Formula	Space group	Method	Formation energy per atom [eV atom⁻¹]
Ba$_{2}$Ac$_{2}$GeSe$_{2}$S	Pmma	r2SCAN+rVV10	-2.0